Simulation summary

rhombohedral Sb2TeSe2(0001)/hexagonal cadmium sulfide (0001)A stack by r2SCAN+rVV10 => work of separation 0.37 J/m², shortest distance across 3.20 Å
trigonal platinum diselenide (0001)/A15 Nb3Au(111) stack by r2SCAN+rVV10 => work of separation 2.38 J/m², shortest distance across 2.60 Å, contact potential 0.95 eV